When Sc3NiPt2Sn3 (P-62m, #189) is calculated with DFT (r2SCAN), the unit cell volume (Z = 1) is 168.1 Å³.